| formula | symmetry | method | remark | result |
|---|---|---|---|---|
| a-Se$_{0.29}$Ge$_{0.27}$As$_{0.24}$Te$_{0.2}$ | - | r2SCAN with HSE06's shift | a learned potential made the glass; this method failed a lab check: Tauc gap, between like materials | calculated Tauc gap 0.958 eV |
| Ag3PdCl8 | R-3m | r2SCAN+rVV10 | - | field gradient Vzz (Ag) 4.50 ×10²¹ V/m²; field gradient's asymmetry (Ag) 0.67 |